First-principles data

## iron titanium tungsten oxide FeTiWO6 in P4_2nm
r2SCAN+U results
hole effective mass along c: 8.0 m0

## C17H11NO4 in P-1
r2SCAN+rVV10 results
m*_h (2° off [01−1]): 2.1 m0
m_h* (4° from a): 16 m0

## Li2CuF6 in Pnnm
DFT (r2SCAN) results
hole effective mass along c: 11 m0

## Sr3CaMn2O5S2 in I-4m2
DFT (r2SCAN) results
m_h* (ab plane): 11 m0

## C3HF6KO4S2 in C2/c
r2SCAN+rVV10 results
m*_h,b: 22 m0

## C8H12N2O6 in P21/c
r2SCAN+rVV10 results
m*_h (2° off [101]): 3.2 m0
m*_h,b: 22 m0

## vanadium monoxide in Pmmn
r2SCAN+U results
m*_h,b: 2.7 m0
effective hole mass parallel to a: 3.1 m0
hole effective mass along c: 37 m0

## SrZr(PO4)2 in C2/m
DFT (r2SCAN) results
m*_h,b: 2.0 m0
m*_h (20° off [10−1]): 4.8 m0

## strontium thorium hydride Sr2ThH8 in Immm
DFT (r2SCAN) results
effective hole mass parallel to a: 0.35 m0
m*_h,b: 0.80 m0
hole effective mass along c: 2.1 m0

## cesium magnesium scandium bromide CsMgScBr6 in P312
r2SCAN+rVV10 results
m_h* (ab plane): 2.2 m0

## cesium lithium uranium bromide CsLiUBr6 in P-31c
r2SCAN+U results
m_h* (ab plane): 12 m0

## strontium bismuth fluoride Sr5Bi3F in I4/mcm
r2SCAN+rVV10 results
m_h* (ab plane): 0.28 m0
hole effective mass along c: 1.4 m0